Computed values

According to DFT-PBE, PbGeSi<sub>2</sub>O<sub>8</sub> (P3, trigonal) has a volume of the unit cell (Z = 1) of 225.3 Å³. According to DFT-r2SCAN, V<sub>5</sub>Pt<sub>3</sub>N (P6<sub>3</sub>/mcm, hexagonal) has a volume of the unit cell of 238.9 Å³ and a number of formula units Z of 2.